First-principles data

We ran r2SCAN+rVV10 with HSE06 band edges on Pt(111) on top of B₂O₃(011̄1) and found that its electron barrier is 4.20 eV.